Compound, Space group, Theory, Remark, Mean atomic volume [Å^3/atom]
NiO3Sc, "R-3c, No. 167", DFT-PBEsol, doubtful, 9.5